Q: What does PET-OMat-S (machine-learned potential) give for tetragonal Cs₂SnBr₅Cl [I4mm, #107]?
A: The energy of formation is -1.46 eV per atom.

Task: estimate the r2SCAN result for tetragonal K₄Cd₆As₅ [I4/mmm, #139] (wavelength: 1550, thickness: 10).
Answer: contrast of the reflectance between polarisations at 1550 nm 30 points

Task: estimate the r2SCAN+D3(BJ) result for 1T-SnSSe (+3.6% [112̄0] uniaxial strain).
Answer: hole mass (harmonic mean over directions) 0.833 m_e, energy relative to the unstrained cell 9.835 meV/atom and uniaxial stress, positive in tension 3.426 GPa

Q: What does HSE06 give for orthorhombic ZnGeAsP [Pmc2₁, #26]?
A: The energy of formation is -0.21 eV per atom.